Calculated properties

formula & symmetry & case & theory & remark & result \\
\hline
In4As2PSb & I-4 & +2% biaxial strain parallel to (001) & HSE06 & - & theoretical smallest direct gap 0.272 eV; energy relative to the unstrained cell 5.592 meV/atom; mean in-plane stress, positive in tension 1.641 GPa \\
W5O12 & P21 & - & r2SCAN & the magnetic order is undecided & largest atomic moment 0.24 μB; magnetisation 0.04 T; size of the spin polarisation at Fermi level 8 %; lead of parallel spins over the best other order -1 meV per magnetic atom \\
CePa3Se8 & R-3m & - & r2SCAN+rVV10 & - & sizes of spin moments (with spin-orbit coupling, Ce) 0.91 μB; net spin moment (with spin-orbit coupling) 2.71 μB per formula unit \\
Cu2O(111) with a NaScO2(0001) overlayer & - & - & r2SCAN+rVV10 & - & work of separation 0.607 J/m²; shortest distance across 2.45 Å; interface dipole -2.77 eV \\